Computed values

We ran DFT-r2SCAN on a $\mathrm{Nb_{Al}}$ center in B2 AlRu (1 in 16) and found that its substitutional energy is -0.23 eV. We ran DFT-HSE06 on Mo$_{2}$MgO$_{4}$ [I$\bar{4}$m2, tetragonal] and found that its calculated minimum vertical gap between the valence and conduction bands is 2.12 eV. When PtCu$_{3}$O$_{6}$ [R3, rhombohedral] (at 300 K) is calculated with DFT-r2SCAN, the κ$_{ph}$ is 9.7 W m-1 K-1, the κ$_{L}$ (isotopically pure) is 9.7 W m-1 K-1, the lattice thermal conductivity at a grain size of 100 nm is 6.1 W m-1 K-1, the lattice thermal diffusivity α$_{L}$ is 3.0 mm²/s, the constant-volume volumetric heat capacity ρc_v is 3.22 MJ/(m³ K) and the heat-capacity-weighted anharmonic phonon linewidth as a percentage of frequency is 1.7. When ZnHfBaAs$_{3}$ [P2$_{1}$/m, monoclinic] is calculated with r²SCAN+rVV10, the avg. Bader vol. (Ba) is 27.3 Å3, the avg. Bader vol. (Hf) is 14.2 Å3, the avg. Bader vol. (Zn) is 14.4 Å3 and the avg. Bader vol. (As) is 31.0 Å3.